First-principles data

Calculations on Sr2Ca6Mn8O21 (P1) with r²SCAN+U yield a D(E_F) of 0.098 per eV per atom. With r2SCAN, we obtain for TmNiAl4 (Cmcm) a D(E_F) of 0.31 per eV per atom. Calculations on Nb4C2AsS (P-6m2) with r2SCAN yield a D(E_F) of 0.37 per eV per atom. Calculations on CaLa12In3 (P4/mmm) with r2SCAN yield a D(E_F) of 1.27 per eV per atom.